r²SCAN+rVV10 run on tetragonal Ba4 K1 O1 Sb3 (I4/mcm) finished: mean Bader charge (K) = 0.73 e, mean Bader charge (Ba) = 1.32 e, mean Bader charge (Sb) = -1.51 e, mean Bader charge (O) = -1.45 e